{"compound": "Ga5NPAs3", "space_group": "Cm", "method": "HSE06", "unit-cell parameter a [Å]": 12.66, "b-axis lattice constant [Å]": 3.831, "unit-cell parameter c [Å]": 9.352, "ρ_calc [g/cm^3]": 5.234, "mean NN distance [Å]": 2.237, "conventional unit cell angle β [deg]": 120.1}
{"compound": "hexagonal chlorapatite Ca5(PO4)3Cl", "method": "r2SCAN", "remark": "has imaginary modes", "most negative phonon frequency [cm^-1]": -17, "maximum phonon frequency [cm^-1]": 1149}
{"compound": "cubic IrLiIn2", "space_group": "Fm-3m", "system": "using the IrRhIn2 cell parameters", "method": "BEEF-vdW", "mean density of states in a window of roughly ±0.2 eV centred on EF [states/eV per atom]": 0.375, "mean Fermi velocity ⟨vF⟩ [10⁵ m/s]": 8.804}
{"compound": "tetragonal In2GeSe", "space_group": "I-42d", "method": "r2SCAN+rVV10", "formation energy from the elements [eV per atom]": -0.31}
{"compound": "orthorhombic HfTaCr", "space_group": "Imma", "method": "r2SCAN", "hafnium electric field gradient (Vzz) [×10²¹ V/m²]": -6.99, "EFG asymmetry parameter η at the Hf site": 0.82, "size of the Hf NMR quadrupolar coupling CQ [MHz]": 569, "max. NQR freq. (Hf) [MHz]": 113, "tantalum electric field gradient (Vzz) [×10²¹ V/m²]": -7.98, "EFG asymmetry parameter η at the Ta site": 0.97}
{"compound": "tetragonal Sc3Ni2In", "space_group": "P4/mmm", "method": "r2SCAN", "ε″ (interband, 0.5 eV)": 29, "ε″ (interband, 0.75 eV)": 19, "ε″ (interband, 1 eV)": 14, "ε″ (interband, 1.25 eV)": 10, "ε″ (interband, 1.5 eV)": 12, "ε″ (interband, 2 eV)": 11}
{"compound": "Pm-3m ScAl3(111) on R-3c InF3(01-12)", "method": "r2SCAN+rVV10", "remark": "this method failed a lab check: work of separation", "interface separation energy [J m⁻²]": 1.40}
{"compound": "orthorhombic YGe3", "space_group": "Cmmm", "method": "r2SCAN", "magnetic moment [μB per atom]": 0.00}
{"compound": "BaAg2GaS4", "space_group": "I-42m", "method": "PBEsol", "calculated VBM–CBM gap [eV]": 0.00}
{"compound": "tetragonal Zr2AgIn", "space_group": "I4/mmm", "system": "Ga_In center, substitution level 1/8", "method": "PBEsol", "mean density of states in a window of roughly ±0.4 eV centred on EF [states/eV per atom]": 0.920}
{"compound": "rhombohedral Ca4HfZr3S12", "space_group": "R3", "method": "r2SCAN", "formation energy from the elements [eV per atom]": -2.03}
{"compound": "cubic BaNiAs", "space_group": "P213", "method": "r2SCAN", "intraband plasma frequency [eV]": 1.59, "RMS Fermi velocity [×10⁵ m/s]": 2.30, "ρ0 × λ [×10⁻¹⁶ Ω m²]": 49.4}
{"compound": "tetragonal silver zinc tin sulfide (Ag2ZnSnS4)", "space_group": "I-42m", "system": "(001) surface plane", "method": "r2SCAN", "surface energy γ [J m⁻²]": 0.38}
{"compound": "orthorhombic Ca2CoIrN2", "space_group": "Pmmm", "method": "r2SCAN", "⟨q_Bader⟩(Ca) [e]": 1.45, "⟨q_Bader⟩(Co) [e]": 0.23, "⟨q_Bader⟩(Ir) [e]": -0.20, "⟨q_Bader⟩(N) [e]": -1.47}
{"compound": "rhombohedral RaMg2(AsO4)2", "space_group": "R-3", "method": "r2SCAN", "As 4s orbital occupancy per atom": 0.5, "barycentre of the filled part of the As 4s band referenced to the valence band edge Ev [eV]": -8.01, "As 4p orbital occupancy per atom": 1.2, "barycentre of the filled part of the As 4p band referenced to the valence band edge Ev [eV]": -4.38, "O 2p orbital occupancy per atom": 5.1, "barycentre of the filled part of the O 2p band referenced to the valence band edge Ev [eV]": -2.04}
{"compound": "rhombohedral ordered LaSe0.5S0.5", "space_group": "R-3m", "method": "r2SCAN+rVV10", "normalized first moment of the occupied S 3p projected density of states about EF [eV]": -4.76}